Computed values

We ran r2SCAN, of the electrons alone, at long wavelengths on orthorhombic LiSCN in Pmn2<sub>1</sub> and found that its index of refraction is 1.799 and its birefringence is 0.334.
We ran r2SCAN, of the electrons alone, at long wavelengths on orthorhombic Li<sub>4</sub>TaAs<sub>3</sub> (lithium tantalum arsenide) in Ibca and found that its index of refraction is 2.841 and its birefringence is 0.089.
Measurements on Ta2O5 (phase not stated) find a refractive index of 2.24 (single crystal, at 514.5 nm). We ran r2SCAN, of the electrons alone, at long wavelengths on Ta2O5 in C2/c and found that its index of refraction is 2.198 and its birefringence is 0.142.
We ran r2SCAN, of the electrons alone on KNbB2O6 in Cm and found that its index of refraction is 1.771 and its birefringence is 0.115.
When tetragonal MgSnP<sub>2</sub> (magnesium tin phosphide) in P-4m2 is calculated with r2SCAN, of the electrons alone, the index of refraction is 2.904 and the birefringence is 0.128.
We ran r2SCAN, of the electrons alone, at long wavelengths on cubic Li<sub>4</sub>Al<sub>3</sub>Si<sub>3</sub>O<sub>12</sub>Cl in P-43n and found that its index of refraction is 1.536 and its birefringence is 0.000.
Measurements on PbSe (Fm-3m) find a refractive index of 4.59 (at 3000 nm, average of several specimens, reflection). We ran r2SCAN, of the electrons alone, at long wavelengths on orthorhombic PbSe (lead selenide) in Cmcm and found that its index of refraction is 3.776 and its birefringence is 1.005.
We ran r2SCAN, of the electrons alone, at long wavelengths on CsAl(SeO4)2 in P-3 and found that its index of refraction is 1.615 and its birefringence is 0.022.
We ran r2SCAN, of the electrons alone, at long wavelengths on orthorhombic Mg<sub>2</sub>TaN<sub>3</sub> (magnesium tantalum nitride) in Imm2 and found that its index of refraction is 2.703 and its birefringence is 0.520.
When trigonal TlSbO<sub>3</sub> in P-31c is calculated with r2SCAN, of the electrons alone, at long wavelengths, the index of refraction is 1.992 and the birefringence is 0.038.
When monoclinic TiSnO<sub>4</sub> (titanium tin oxide) in P2/c is calculated with PBEsol, of the electrons alone, at long wavelengths, the index of refraction is 2.425 and the birefringence is 0.086.
We ran r2SCAN, of the electrons alone on orthorhombic GeSi<sub>2</sub>C<sub>3</sub> in Cmc2<sub>1</sub> and found that its index of refraction is 2.639 and its birefringence is 0.054.
When orthorhombic PbBi<sub>2</sub>Ta<sub>2</sub>O<sub>9</sub> (lead bismuth tantalum oxide) in Fmm2 is calculated with r2SCAN, of the electrons alone, at long wavelengths, the index of refraction is 2.350 and the birefringence is 0.047.
When trigonal Pd<sub>3</sub>P<sub>2</sub>S<sub>8</sub> in P-3m1 is calculated with r2SCAN, of the electrons alone, at long wavelengths, the index of refraction is 2.452 and the birefringence is 0.017.
We ran r2SCAN, of the electrons alone on CsLiHfSe3 in Cmcm and found that its index of refraction is 2.475 and its birefringence is 0.593.
When rhombohedral BaPb<sub>3</sub>S<sub>4</sub> (barium lead sulfide) in R-3m is calculated with r2SCAN, of the electrons alone, at long wavelengths, the index of refraction is 3.036 and the birefringence is 0.237.
When huntite-type HoGa<sub>3</sub>(BO<sub>3</sub>)<sub>4</sub> is calculated with r2SCAN, of the electrons alone, at long wavelengths, the index of refraction is 1.823 and the birefringence is 0.082.
When orthorhombic PbYCuSe<sub>2</sub>S in Cmcm is calculated with r2SCAN, of the electrons alone, at long wavelengths, the index of refraction is 3.152 and the birefringence is 0.112.
Experimentally, KNO2 (R-3m) has a refractive index of 1.466 (at 589 nm, in the basal plane). We ran r2SCAN, of the electrons alone, at long wavelengths on KNO2 in Imm2 and found that its index of refraction is 1.423 and its birefringence is 0.218.
We ran HSE06+D3, of the electrons alone, at long wavelengths on monoclinic BeGeF<sub>4</sub> in P2<sub>1</sub>/m and found that its index of refraction is 1.513 and its birefringence is 0.059.
We ran r2SCAN, of the electrons alone, at long wavelengths on Li2MgF4 in Fd-3m and found that its index of refraction is 1.395 and its birefringence is 0.000.
When monoclinic RhAs<sub>2</sub> (rhodium arsenide) in P2<sub>1</sub>/c is calculated with r2SCAN, of the electrons alone, at long wavelengths, the index of refraction is 4.986 and the birefringence is 0.412.
In the lab, WO3 (P21/c) shows a refractive index of 2.3 and a size of the birefringence of 0.42 (single crystal, 298 K, maximum birefringence, modified Chaulnes method). When tetragonal WO<sub>3</sub> in P4/nmm is calculated with r2SCAN, of the electrons alone, at long wavelengths, the index of refraction is 2.413 and the birefringence is 0.514.
When Mg5ScAl7Si5N18 in P1 is calculated with r2SCAN, of the electrons alone, at long wavelengths, the index of refraction is 2.073.